tetragonal BeCdSn₂P₄ (I4̄) / r2SCAN (remark: without LO-TO splitting) / highest Γ-point phonon frequency: 517 cm-1
orthorhombic Cu₂HgSnSe₂Te₂ (Fmm2), +1% [010] uniaxial strain, lateral dimensions fixed / PBEsol (remark: without LO-TO splitting) / highest Γ-point phonon frequency: 200 cm-1
orthorhombic AgHgSI (Pmma) / r2SCAN+rVV10 (remark: without LO-TO splitting) / highest Γ-point phonon frequency: 334 cm-1
tetragonal KLiIn₂Se₄ (I4̄) / PBEsol (remark: without LO-TO splitting) / highest Γ-point phonon frequency: 222 cm-1
monoclinic IrAg₂Cu₃ (P2/m) / r2SCAN (remark: without LO-TO splitting) / highest Γ-point phonon frequency: 232 cm-1
monoclinic Sn₇Se₂Te₅ (C2/m), shear strain of +3% between the [100] and [010] directions / r2SCAN (remark: doubtful: differences from other cells or methods may come from unequal k-meshes, smearings or other settings; without LO-TO splitting) / highest Γ-point phonon frequency: 130 cm-1
monoclinic CdPb₃Sn₂S₆ (Pm), external pressure of 1.5 GPa / SevenNet-0 (machine-learned potential) (remark: without LO-TO splitting) / highest Γ-point phonon frequency: 235 cm-1
LiScC (F-43m), -2% uniaxial strain along [111] / PBEsol (remark: without LO-TO splitting) / highest Γ-point phonon frequency: 538 cm-1
Na8Cu5O10 (Cm) / r2SCAN (remark: without LO-TO splitting) / highest Γ-point phonon frequency: 645 cm-1
cubic Cr₄NiGaS₈ (F4̄3m) / r2SCAN (remark: doubtful: the run may have ended in a false, metastable or unconverged electronic or spin state; without LO-TO splitting) / highest Γ-point phonon frequency: 559 cm-1
orthorhombic Ta₃WCo₂ (Fmm2), (001) plane strained biaxially by +1.5%, remaining dimensions unchanged / EAM (force field) (remark: without LO-TO splitting) / highest Γ-point phonon frequency: 295 cm-1
Ni2CuZn (C2/m), on the lattice of Ir2CuZn / HSE06 (remark: doubtful; without LO-TO splitting) / highest Γ-point phonon frequency: 192 cm-1